With r²SCAN, we obtain for monoclinic NiB₄₈As₈ (Cm) a density of 3.74 g/cm³, an energy above competing phases of 46 meV/atom and a cohesive energy of 5.86 eV/atom.
With r²SCAN, we obtain for orthorhombic CaCuPt₂O₆ (Cmmm) a density of 8.48 g/cm³, an energy above competing phases of -5 meV/atom and a cohesive energy of 4.69 eV/atom.
With r²SCAN, we obtain for tetragonal Sr₂ON₂ (I4₁/amd) a density of 4.51 g/cm³, an energy above competing phases of 40 meV/atom and a cohesive energy of 4.74 eV/atom.
Calculations on a-Fe₃₉Co₃₃B₂₈ with r²SCAN (remark: a learned potential made the glass) yield a density of 7.618 g/cm³, a mean coordination of 12.08, a mean bond length of 2.392 Å and a formation energy of -0.024 eV/atom.
In the lab, SrBr2 (P4/n) shows a density of 4.22 g/cm³ (288 to 298 K) and a cohesive energy of 264.7 kcal/mol. With r²SCAN, we obtain for SrBr2 (P42/mnm) a density of 3.48 g/cm³, an energy above competing phases of 29 meV/atom and a cohesive energy of 3.88 eV/atom.
With r²SCAN, we obtain for orthorhombic La₂Fe₃Sn₅ (Pmma) a density of 7.34 g/cm³, an energy above competing phases of 51 meV/atom, a cohesive energy of 4.21 eV/atom and a states at Fermi level of 0.48 per eV per atom.
In experiments on OsSi2 (orthorhombic, Cmce), the density is 9.66 g/cm³ (X-ray density, X-ray diffraction). Calculations on tetragonal OsSi₂ (P4/mmm) with r2SCAN+rVV10 yield a density of 9.39 g/cm³, a cohesive energy of 6.28 eV/atom and a states at Fermi level of 0.184 per eV per atom.
Calculations on non-crystalline Hf₀.₇₄Si₀.₂₆O₀.₉₃₈N₀.₇₀₈ with r2SCAN+rVV10 (remark: a learned potential made the glass) yield a density of 8.29 g/cm³.
Calculations on MgWMo2Se6 (P-1) (no spin) with r2SCAN+rVV10 yield a density of 7.15 g/cm³, a cohesive energy of 4.57 eV/atom and a states at Fermi level of 0.107 per eV per atom.
With r²SCAN, we obtain for tetragonal SrCuSF (P4/nmm) a density of 5.01 g/cm³, an energy above competing phases of -17 meV/atom and a cohesive energy of 4.68 eV/atom.
With r²SCAN, we obtain for Zr2NiGe2 (C2/m) a density of 7.62 g/cm³, an energy above competing phases of 18 meV/atom, a cohesive energy of 5.60 eV/atom and a states at Fermi level of 0.58 per eV per atom.
With r²SCAN, we obtain for rhombohedral Th₃PN₃ (R3̄) a density of 8.62 g/cm³, an energy above competing phases of 22 meV/atom and a cohesive energy of 6.91 eV/atom.
Calculations on orthorhombic CsSmMgSe₃ (Cmcm) with r²SCAN yield a density of 4.59 g/cm³ and an energy above competing phases of 4 meV/atom.
Calculations on monoclinic ZrTa₂O₇ (C2) with r²SCAN yield a density of 6.70 g/cm³, an energy above competing phases of 15 meV/atom and a cohesive energy of 7.42 eV/atom.
Calculations on orthorhombic Sr₄Ti₄O₁₁ (Amm2) with r2SCAN+U yield a density of 4.93 g/cm³.
With r²SCAN, we obtain for orthorhombic ordered CuGa₀.₅Al₀.₅Se₂ (Aem2) a density of 5.131 g/cm³, a mean distance to the nearest neighbour of 2.383 Å, a lattice constant a of 7.918 Å, a lattice constant b of 7.935 Å, a lattice constant c of 11.12 Å and a mean distance from the Ga site to its 4 nearest neighbours of 2.448 Å.
Calculations on non-crystalline 48.6ZnO·35.8SnO₂·12.7Ga₂O₃·2.9In₂O₃ with r2SCAN+rVV10 (remark: a learned potential made the glass) yield a density of 6.05 g/cm³.
With r2SCAN+rVV10, we obtain for Sr2OSe (P4/nmm) (remark: elastically unstable) a density of 4.59 g/cm³.
With r²SCAN, we obtain for orthorhombic SrAg₂Sn₂ (Pmmn) a density of 7.039 g/cm³, a mean distance to the nearest neighbour of 2.919 Å, a lattice constant a of 4.653 Å, a lattice constant b of 4.672 Å, a lattice constant c of 11.73 Å and a mean distance from the Ag site to its first shell of neighbours of 2.894 Å.
Calculations on PbPtTe (P213) with r²SCAN yield a density of 11.85 g/cm³, an energy above competing phases of -15 meV/atom, a cohesive energy of 4.01 eV/atom and a states at Fermi level of 0.19 per eV per atom.
Calculations on non-crystalline 51.5SiO₂·17Ta₂O₅·31.6MgO with a learned potential yield a density of 4.169 g/cm³, a number density of 71.213 atoms/nm³ and a mean coordination of the cations of 4.649.
Calculations on TiPd7 (Fm-3m) (+1.5% biaxial strain in the (001) plane) with r²SCAN yield a density of 10.98 g/cm³, a mean distance to the nearest neighbour of 2.752 Å, a shortest distance from Ti to its first shell of neighbours of 2.752 Å, a longest distance from Ti to its first shell of neighbours of 2.801 Å and a strain normal to the (001) plane of -2.122 %.
Calculations on monoclinic Sr₅ZnNb₃₆O₉₆ (Pm) with r²SCAN yield a density of 4.97 g/cm³, an energy above competing phases of 20 meV/atom and a cohesive energy of 6.66 eV/atom.
With r2SCAN+rVV10, we obtain for orthorhombic C₆H₈NNaO₅ (Ima2) a density of 1.56 g/cm³.
Calculations on cubic YMgCu₄ (F4̄3m) with revTPSS yield a density of 6.73 g/cm³ and a states at Fermi level of 0.43 per eV per atom.
Calculations on Ruddlesden-Popper Sr₃Cr₂O₇ (I4/mmm) with r2SCAN+U yield a density of 5.41 g/cm³ and an energy above competing phases of 14 meV/atom.
With r²SCAN, we obtain for monoclinic Ca₃Mg₂Ge₄ (C2/m) a density of 3.642 g/cm³, a mean distance to the nearest neighbour of 2.785 Å, a lattice constant a of 11.82 Å, a lattice constant b of 4.288 Å, a lattice constant c of 8.643 Å and a β of the conventional cell of 107.0 °.
With revTPSS, we obtain for tetragonal SrPd₄Al₈ (I4/mmm) a density of 5.68 g/cm³ and a states at Fermi level of 0.26 per eV per atom.
Calculations on tetragonal TlAgZnSiS₄ (I4̄) with r2SCAN+rVV10 yield a density of 5.11 g/cm³, an energy above competing phases of 46 meV/atom and a cohesive energy of 3.68 eV/atom.
Calculations on hexagonal ZrAuGa (P6̄m2) with r²SCAN yield a density of 10.70 g/cm³, an energy above competing phases of -38 meV/atom, a cohesive energy of 4.66 eV/atom and a states at Fermi level of 0.30 per eV per atom.
With r²SCAN, we obtain for hexagonal Sc₃Si₅ (P6̄2m) a density of 3.42 g/cm³, an energy above competing phases of 28 meV/atom, a cohesive energy of 5.05 eV/atom and a states at Fermi level of 0.40 per eV per atom.
With r²SCAN, we obtain for YMn3Au2 (P6/mmm) a density of 9.49 g/cm³, an energy above competing phases of 91 meV/atom, a cohesive energy of 3.84 eV/atom and a states at Fermi level of 0.47 per eV per atom.